PtCo<sub>2</sub>CrN (space group P4/mmm, No. 123) was studied in SevenNet-l3i5 (machine-learned potential), where its unit cell volume equals 55.68 Å³, its number of atoms in the cell equals 5 and its volume per atom equals 11.14 Å³.
Within DFT-r2SCAN, Sn<sub>2</sub>PbLi (space group P4/mmm, No. 123) is found to have a unit cell volume of 102.7 Å³ and a number of atoms in the cell of 4.
stannite-type CZGSe was studied in BEEF-vdW, where its unit cell volume equals 371.7 Å³, its number of atoms in the cell equals 16 and its volume per atom equals 23.23 Å³.
CrNaRb<sub>2</sub>S<sub>4</sub> (space group Fddd, No. 70) was studied in DFT-r2SCAN, where its unit cell volume equals 1951 Å³ and its number of atoms in the cell equals 64.
Within r2SCAN+rVV10, antimony (space group Pmma, No. 51) is found to have a unit cell volume (6 atoms) of 179.0 Å³.
Pt2Si3 (space group P63/mmc) was studied in DFT-PBE, where its unit cell volume equals 162.4 Å³, its number of atoms in the cell equals 10 and its volume per atom equals 16.24 Å³.
Within DFT-HSE06, InZn<sub>2</sub>Hf<sub>3</sub> (space group P4/mmm, No. 123) is found to have a unit cell volume of 115.4 Å³ and a number of formula units Z of 1.
Within PET-MAD-S 1.6 (machine-learned potential), MoW<sub>2</sub>Ta<sub>2</sub> (space group Fmm2, No. 42) is found to have a unit cell volume of 333.5 Å³, a number of formula units Z of 4 and a volume per atom of 16.67 Å³.
Hg<sub>2</sub>SO<sub>3</sub>F<sub>2</sub> (space group P2<sub>1</sub>/m, No. 11) was studied in r2SCAN+D4, where its unit cell volume (16 atoms) equals 306.6 Å³.
Within DFT-r2SCAN, AmAl<sub>2</sub>AcO<sub>6</sub> (space group P4<sub>2</sub>/ncm, No. 138) is found to have a unit cell volume (40 atoms) of 442.4 Å³.
Within DFT-r2SCAN, GaIn<sub>2</sub>N<sub>3</sub> (space group I-4m2, No. 119) is found to have a unit cell volume of 169.0 Å³ and a number of formula units Z of 2.
Within DFT-r2SCAN, Ca2WTiO6 (space group C2/m) is found to have a unit cell volume (20 atoms) of 231.9 Å³.